First-principles data

DFT-r2SCAN run on Hf4NbRu5 (space group P4/mmm, no. 123) finished: real dielectric function ε_1(633 nm) = 9.7, ε″(633 nm) = 25
r2SCAN+rVV10 run on NiN2Se2 (space group C2/m) finished: average phonon frequency of the Ni atoms = 249 cm⁻¹, average phonon frequency of the N atoms = 469 cm⁻¹, average phonon frequency of the Se atoms = 156 cm⁻¹
DFT-r2SCAN run on half-Heusler TiRhSb (space group F-43m, no. 216) finished: average longitudinal optical (LO) phonon energy = 34 meV
r2SCAN with HSE06 band edges run on Al11O15N (space group P1, no. 1), N vacancy (V_N) (remark: further charges may be stable) finished: N_unpaired (q = +3) = 0.00, N_unpaired (q = +2) = 1, N_unpaired (q = +1) = 0.00, N_unpaired (q = 0) = 1, N_unpaired (q = -1) = 0.00